Simulation summary

Task: estimate the DFT (r2SCAN) result for Sc2CoPd [P4/mmm] (remark: doubtful; without LO-TO splitting).
Answer: highest Γ-point phonon frequency 278 1/cm